gamma-P3N5 (space group Imm2), holes
functional: HSE06 + spin-orbit coupling
Seebeck coefficient at 300 K (doping 1e+18 per cm³): 649 μV/K
Seebeck coefficient at 300 K (doping 1e+19 per cm³): 451 μV/K
Seebeck coefficient at 300 K (doping 1e+20 per cm³): 256 μV/K
Seebeck coefficient at 300 K (doping 1e+21 per cm³): 84 μV/K

tetragonal CaPdBN (space group P4/nmm), n-type conduction
functional: HSE06 + spin-orbit coupling
Seebeck coefficient at 300 K (doping 1e+18 per cm³): -42 μV/K
Seebeck coefficient at 300 K (doping 1e+19 per cm³): -73 μV/K
Seebeck coefficient at 300 K (doping 1e+20 per cm³): -98 μV/K
Seebeck coefficient at 300 K (doping 1e+21 per cm³): -41 μV/K

monoclinic La2SiO5 (space group C2/c), n-type conduction
functional: r2SCAN + spin-orbit coupling
Seebeck coefficient at 300 K (doping 1e+18 per cm³): -495 μV/K
Seebeck coefficient at 300 K (doping 1e+19 per cm³): -300 μV/K
Seebeck coefficient at 300 K (doping 1e+20 per cm³): -135 μV/K
Seebeck coefficient at 300 K (doping 1e+21 per cm³): -65 μV/K